* K3PaGe2Se6 in C2/m: r²SCAN+rVV10 hull distance 31 meV per atom, atomisation energy per atom 3.97 eV per atom, ρ 4.80 g cm⁻³, ΔE_f with SOC -1.143 eV per atom
* InAlAs2 in R3m, holes: r²SCAN with spin–orbit coupling 900 K Seebeck coefficient when doped to 1e+18 carriers per cubic centimeter 614 uV/K, 900 K Seebeck coefficient when doped to 1e+19 carriers per cubic centimeter 423 uV/K, 900 K Seebeck coefficient when doped to 1e+20 carriers per cubic centimeter 242 uV/K, 900 K Seebeck coefficient when doped to 1e+21 carriers per cubic centimeter 106 uV/K
* tetragonal Cs2KCa2Cl7 in I4/mmm, No. 139: r²SCAN+rVV10 shortest Ca–Cl distance 2.67 Å, shortest Cs–Cl distance 3.41 Å, shortest K–Cl distance 3.68 Å
* hexagonal Sm2O3 in P-3m1, No. 164: r2SCAN meta-GGA vibrational free energy F_vib at T = 50 K 53 meV per atom, vibrational free energy F_vib at T = 100 K 51 meV per atom, vibrational free energy F_vib at T = 200 K 39 meV per atom, vibrational free energy F_vib at T = 298 K 18 meV per atom, vibrational free energy F_vib at T = 600 K -84 meV per atom, vibrational free energy F_vib at T = 1000 K -276 meV per atom
* hexagonal NbNi2 in P6/mmm, No. 191: BEEF-vdW electronic density of states near the Fermi level (within about 0.2 eV) 1.356 states/eV per atom, average electron speed at the Fermi level 3.164 10⁵ m/s
* hexagonal TbMn6Sn6(10-11) in P6/mmm, No. 191, terminated by 2 Sn over 3 Mn: r2SCAN meta-GGA vacuum work function 4.3 eV
* tetragonal YAu2Ge2 in I4/mmm, No. 139: r2SCAN meta-GGA formation energy per atom -0.5 eV per atom
* rhombohedral HgZnSeS in R3m, No. 160: HSE06 hybrid DFT theoretical minimum direct band gap 1.23 eV
* trigonal BaCa2MgSi2O8 in P-3, No. 147, V_{Ba}: r²SCAN with HSE06 band edges (remark: further charges may be stable) (-/2-) charge transition level above the VBM 1.83 eV, (-/2-) charge transition level below the CBM 5.11 eV
* LaScPd in P4/nmm: r2SCAN meta-GGA ⟨V_Bader⟩(La) 27.9 Å^3, ⟨V_Bader⟩(Sc) 12.7 Å^3, ⟨V_Bader⟩(Pd) 35.0 Å^3
* La8Mg2Al in C2/m: r2SCAN meta-GGA La 5d electron count per atom (filled states) 2.4, centroid of the occupied La 5d PDOS (E_F = 0) -0.98 eV, La 4f electron count per atom (filled states) 0.1, centroid of the occupied La 4f PDOS (E_F = 0) -0.63 eV, Al 3p electron count per atom (filled states) 2.1, centroid of the occupied Al 3p PDOS (E_F = 0) -1.29 eV
* double perovskite Ca2CrReO6: HSE06 hybrid DFT theoretical band gap 1.1 eV